Q: What does DFT (r2SCAN) give for CuPb2 intermetallic (space group P42/mnm, no. 136)?
A: The unit cell volume is 160.0 Å³ and the number of atoms in the cell is 6.

Task: estimate the DFT (PBE) result for fcc Ni.
Answer: unit cell volume 43.56 Å³, number of atoms in the cell 4 and volume per atom 10.89 Å³

Q: What does r2SCAN+rVV10 give for the sodium gallium arsenide NaGaAs4 (space group Pnma, no. 62)?
A: The unit cell volume is 557.0 Å³ and the number of formula units Z is 4.

Task: estimate the DFT (PBE) result for InB2N2P (space group P3m1, no. 156).
Answer: unit cell volume 67.41 Å³ and number of formula units Z 1

Task: estimate the DFT (r2SCAN) result for Ga7N5P2 (space group R3m, no. 160).
Answer: unit cell volume (hexagonal axes, 42 atoms) 574.8 Å³ and volume per atom 13.68 Å³

Q: What does DFT (PBEsol) give for the barium strontium calcium sulfide Ba2SrCaS4 (space group P2/m, no. 10)?
A: The unit cell volume is 223.8 Å³, the number of formula units Z is 1 and the volume per atom is 27.98 Å³.

Q: What does DFT (PBEsol) give for NaAsSe2 (space group R-3m)?
A: The unit cell volume (hexagonal axes) is 271.5 Å³, the number of formula units Z is 3 and the volume per atom is 22.62 Å³.

Task: estimate the PET-OMat-S+D3(BJ) (machine-learned potential) result for the mercury vanadium oxide HgVO3 (space group P-1, no. 2).
Answer: unit cell volume (Z = 2) 148.7 Å³